Calculated properties

Within r2SCAN, non-crystalline Ca0.6Al0.2Ga0.2 (remark: a learned potential made the glass) is found to have a DC electrical resistivity at 300 K in the Kubo–Greenwood formalism of 282 micro-ohm cm.